TiTaMo in I4mm by r²SCAN => cell volume (Z = 2) 100.3 Å³
VAu in P2_1/m by PBEsol => cell volume 60.48 Å³, number of atoms in the cell 4, volume per atom 15.12 Å³
Mo3Mn3Ir3SiGe2 in Imm2 by PBEsol (remark: doubtful) => cell volume (24 atoms) 322.9 Å³
FeRu3Al12 in Amm2 by SG4 => cell volume (Z = 2) 531.6 Å³
ZnO in P42/mnm by SevenNet-0+D3(BJ) (machine-learned potential) => cell volume (8 atoms) 101.6 Å³
Y3ScS6 in Cm by r2SCAN+D3(BJ) => cell volume 483.2 Å³, number of formula units Z 2
Mg6S3Se2Te in R3m by r²SCAN => cell volume (hexagonal axes) 915.5 Å³, number of formula units Z 3
BaSO4 in Cmcm by r²SCAN => cell volume 408.0 Å³, number of atoms in the cell 24, volume per atom 17.00 Å³
CoIrNi2Ge4 in Pm by PBEsol => cell volume 109.3 Å³, number of atoms in the cell 8
Ca2Li2HfSe5 in C2/m by rev-vdW-DF2 => cell volume 455.1 Å³, number of atoms in the cell 20
Y2Sc2O in P4/mmm by MACE-MPA-0 (machine-learned potential) => cell volume (Z = 1) 109.5 Å³, volume per atom 21.89 Å³
AgInSiSe4 in I-4 by r²SCAN => cell volume (14 atoms) 364.8 Å³, volume per atom 26.06 Å³
C15 GdRh2 by r²SCAN => cell volume 425.8 Å³, number of atoms in the cell 24
Sc5Ir6In in Immm by r²SCAN => cell volume 397.0 Å³, number of atoms in the cell 24
TaAgGa2 in P4/mmm by AM05 => cell volume (4 atoms) 62.99 Å³
Ti4InP3 in P6_3/mmc by PBEsol => cell volume 261.7 Å³, number of formula units Z 2
SnAsBr in P-3m1 by optB88-vdW => cell volume 195.8 Å³, number of formula units Z 2
Y2SbTe in R-3m by PBEsol => cell volume (hexagonal axes, Z = 3) 341.6 Å³
Zr3PdPt2Ga2Al in Amm2 by r²SCAN => cell volume (18 atoms) 316.6 Å³
HfCuZn6 in P4/mmm by HISS => cell volume (8 atoms) 119.7 Å³, volume per atom 14.97 Å³
Li3Ni2Co2O8 in P-1 by r2SCAN+U => cell volume (15 atoms) 132.8 Å³, volume per atom 8.850 Å³
Ni6AgBi in P4/mmm by r²SCAN => cell volume (8 atoms) 103.1 Å³
MgHgSe2 in P4/mmm by HSE06 => cell volume 88.95 Å³, number of formula units Z 1
LaTaO4 in Pmn2_1 by PBE => cell volume 294.8 Å³, number of formula units Z 2
Mn2STe in Pm by PET-OMat-S (machine-learned potential) (remark: doubtful: it relaxed to a cell whose proportions differ from the given one's by over 8%) => cell volume 105.4 Å³, number of formula units Z 1
Sc2Ge2O7 in C2/c by LDA => cell volume 523.5 Å³, number of atoms in the cell 44
Hg5ZnS4TeSe in Pm by Stillinger-Weber (force field) => cell volume (Z = 1) 311.7 Å³, volume per atom 25.97 Å³
BaSrBiSbO6 in R3 by PBEsol => cell volume (hexagonal axes, 30 atoms) 455.0 Å³
InBN2 in P-3m1 by r2SCAN+rVV10 => cell volume (Z = 2) 109.6 Å³, volume per atom 13.70 Å³
rocksalt LaSe in Fm-3m by r²SCAN => cell volume 227.8 Å³, number of atoms in the cell 8, volume per atom 28.47 Å³
Ba2HgO3 in R-3m by r²SCAN => cell volume (hexagonal axes) 408.6 Å³, number of atoms in the cell 18
TiMoTe4 in Pmmn by r2SCAN+rVV10 => cell volume (Z = 2) 317.0 Å³